r2SCAN+rVV10 predicts that monoclinic Rb₂Cu₂NpTe₄ (C2/m) has an absolute value of the nuclear quadrupole coupling constant of copper of 6.42 MHz and a highest ν_NQR(Cu) of 3.46 MHz.
r2SCAN+U gives orthorhombic MgNiSnO(PO₄)₂ (Pnma) an absolute value of the nuclear quadrupole coupling constant of nickel of 16.5 MHz, a highest ν_NQR(Ni) of 8.33 MHz, an EFG Vzz (Sn) of -10.8 ×10²¹ V/m² and an EFG asymmetry parameter η at the Sn site of 0.95.
r2SCAN meta-GGA gives tetragonal MgCoSb (P4/nmm) an absolute value of the nuclear quadrupole coupling constant of cobalt of 25.0 MHz, a highest ν_NQR(Co) of 5.36 MHz, an EFG Vzz (Sb) of -10.5 ×10²¹ V/m², an EFG asymmetry parameter η at the Sb site of 0.00, an absolute value of the nuclear quadrupole coupling constant of antimony of 137 MHz and a highest ν_NQR(Sb) of 41.2 MHz.
r2SCAN+rVV10 gives rhombohedral PbSn₂As₂ (R-3m) an absolute value of the nuclear quadrupole coupling constant of arsenic of 1.20 MHz and a highest ν_NQR(As) of 0.602 MHz.
r2SCAN meta-GGA gives orthorhombic CaPdGa₃ (Cmcm) an absolute value of the nuclear quadrupole coupling constant of palladium of 49.1 MHz and a highest ν_NQR(Pd) of 14.3 MHz.
r2SCAN meta-GGA gives trigonal SrMgZnF₆ (P-31c) an absolute value of the nuclear quadrupole coupling constant of magnesium of 1.02 MHz, a highest ν_NQR(Mg) of 0.305 MHz, an EFG Vzz (Zn) of 1.03 ×10²¹ V/m², an EFG asymmetry parameter η at the Zn site of 0.00, an absolute value of the nuclear quadrupole coupling constant of zinc of 3.04 MHz and a highest ν_NQR(Zn) of 0.912 MHz.
r2SCAN+U gives CoMnAlO4 (P4122) an absolute value of the nuclear quadrupole coupling constant of manganese of 2.37 MHz, a highest ν_NQR(Mn) of 0.675 MHz, an EFG Vzz (Al) of -1.21 ×10²¹ V/m², an EFG asymmetry parameter η at the Al site of 0.07, an absolute value of the nuclear quadrupole coupling constant of aluminum of 4.29 MHz and a highest ν_NQR(Al) of 1.29 MHz.
r2SCAN+U predicts that monoclinic Na₂BaFeV₂O₈ (C2/m) has an absolute value of the nuclear quadrupole coupling constant of barium of 105 MHz, a highest ν_NQR(Ba) of 52.8 MHz, an EFG Vzz (Fe) of 18.4 ×10²¹ V/m², an EFG asymmetry parameter η at the Fe site of 0.06, an EFG Vzz (V) of -2.31 ×10²¹ V/m² and an EFG asymmetry parameter η at the V site of 0.14.
r2SCAN meta-GGA predicts that tetragonal YRh₂B₂ (I4/mmm) has an absolute value of the nuclear quadrupole coupling constant of boron of 0.805 MHz and a highest ν_NQR(B) of 0.402 MHz.
r2SCAN+U gives orthorhombic LiCuSbO₄ (Imma) an absolute value of the nuclear quadrupole coupling constant of copper of 80.3 MHz, a highest ν_NQR(Cu) of 40.2 MHz, an EFG Vzz (Sb) of 10.0 ×10²¹ V/m², an EFG asymmetry parameter η at the Sb site of 0.57, an absolute value of the nuclear quadrupole coupling constant of antimony of 132 MHz and a highest ν_NQR(Sb) of 37.4 MHz.
r2SCAN meta-GGA predicts that tetragonal barium monogermanide (I4₁/amd) has an absolute value of the nuclear quadrupole coupling constant of germanium of 66.2 MHz and a highest ν_NQR(Ge) of 10.2 MHz.
r2SCAN meta-GGA predicts that orthorhombic calcium peroxide (Cmcm) has an absolute value of the nuclear quadrupole coupling constant of oxygen of 18.6 MHz and a highest ν_NQR(O) of 5.59 MHz.
r2SCAN meta-GGA gives tetragonal SrNi₉Zn₄ (I4/mcm) an absolute value of the nuclear quadrupole coupling constant of zinc of 11.0 MHz and a highest ν_NQR(Zn) of 3.25 MHz.
r2SCAN meta-GGA gives monoclinic TaNb₂W (P2/m) an absolute value of the nuclear quadrupole coupling constant of niobium of 27.1 MHz, a highest ν_NQR(Nb) of 4.22 MHz, an EFG Vzz (W) of -5.17 ×10²¹ V/m² and an EFG asymmetry parameter η at the W site of 0.71.
r2SCAN meta-GGA gives monoclinic Cu₂InSn₂ (C2/c) an absolute value of the nuclear quadrupole coupling constant of indium of 282 MHz, a highest ν_NQR(In) of 46.9 MHz, an EFG Vzz (Sn) of 17.9 ×10²¹ V/m² and an EFG asymmetry parameter η at the Sn site of 0.27.
r2SCAN+rVV10 gives rhombohedral RbGdS₂ (R-3m) an absolute value of the nuclear quadrupole coupling constant of gadolinium of 156 MHz, a highest ν_NQR(Gd) of 78.1 MHz, an EFG Vzz (S) of 0.01 ×10²¹ V/m², an EFG asymmetry parameter η at the S site of 0.69, an absolute value of the nuclear quadrupole coupling constant of sulfur of 0.016 MHz and a highest ν_NQR(S) of 0.009 MHz.